{"formula": "LiYF4", "sg": "I41/a", "xc": "PET-MAD, by thermodynamic integration", "uMLIP-predicted melting point [K]": 1068, "ΔH_fus (uMLIP) [kJ/mol]": 64.8, "ΔV/V on melting (uMLIP) [%]": 5.6, "experiment": "melting point = 825 °C, or 1098 K (tetragonal)"}
{"formula": "ScPtGa", "sg": "Pnma", "xc": "PET-MAD, by thermodynamic integration", "uMLIP-predicted melting point [K]": 1640, "ΔH_fus (uMLIP) [kJ/mol]": 78.0, "ΔV/V on melting (uMLIP) [%]": 6.6}
{"formula": "Zr3Nb2Si4", "sg": "P41212", "xc": "PET-MAD, by thermodynamic integration", "uMLIP-predicted melting point [K]": 2491, "ΔH_fus (uMLIP) [kJ/mol]": 444.6, "ΔV/V on melting (uMLIP) [%]": 7.2}